First-principles data

crystal, space group, functional, "abs. cross section per particle volume (small sphere in water, 400–700 nm) [μm²/μm³]", "abs. cross section per particle volume (small sphere in water, 700–1350 nm) [μm²/μm³]"
Hf2AuB2, Cmmm, r²SCAN, 18, 8.2
rhombohedral MgGa₁₂Al₇, R-3, r²SCAN, 3.5, 0.94
cubic Ca₃Pt₄Sn₄, I-43m, r²SCAN, 19, 5.7
tetragonal AgAuZn₂, P4/mmm, r²SCAN, 18, 1.7
tetragonal CaRuPdSi₂, I-4m2, r²SCAN, 20, 6.2
Pt9ZnSn2, P4/mmm, r²SCAN, 10, 2.4
Sr2Ca3Pd2, C2/m, r²SCAN, 45, 6.0
CoNiCu, P4/nmm, r²SCAN, 16, 3.3
TaNbMo14, Cmmm, r²SCAN, 9.4, 4.1
cubic V₆CrSn, Pm-3, r²SCAN, 11, 3.3
Sr2Au2Ge, C2/m, r²SCAN, 29, 5.7
cubic TlCrBr₃, Pm-3m, r2SCAN+U+rVV10, 1.1, 19
YNbGe, P4/nmm, r²SCAN, 11, 4.8
orthorhombic PdInGa₂, Cmcm, r²SCAN, 9.2, 2.8
orthorhombic Rh₆Zn₅Ga, Cmmm, r²SCAN, 19, 8.1
orthorhombic Mg₃Ni₂Si₃, Cmcm, r²SCAN, 16, 5.4
Cu2MnSn, Fm-3m, r²SCAN, 14, 7.1
monoclinic Ba₃Au₄Si₄, C2/m, r²SCAN, 25, 6.4
tetragonal NiPd₂Zn, I4/mmm, r²SCAN, 16, 5.1
trigonal Sr₂Rh₁₂P₇, P-3, r²SCAN, 14, 4.5
tetragonal Hf₂ZrPd₉, P4/mmm, r²SCAN, 6.1, 1.5
hexagonal SrCa₄Al₅Sn, P-6m2, r²SCAN, 16, 5.2
LaZn, Pmma, r²SCAN, 18, 4.7
tetragonal AgAu₂Zn₂, P4/mbm, r²SCAN, 15, 3.5
FeNi3Zn2, P4/mmm, r²SCAN, 19, 3.9
monoclinic Ag₇Au₂In₂, C2/m, r²SCAN, 24, 1.9
orthorhombic Ca₃Zn₂In₉, Immm, r²SCAN, 11, 3.7
Ca8AsP5, I-4, r²SCAN, 2.6, 16
tetragonal Sc₃AuC, I4/mcm, r²SCAN, 14, 8.0
Zr5CuPb3, P63/mcm, r²SCAN, 13, 5.8
rhombohedral GaAl₂Ge, R3m, r²SCAN, 8.4, 3.6
tetragonal V₅GeB₂, I4/mcm, r²SCAN, 12, 4.3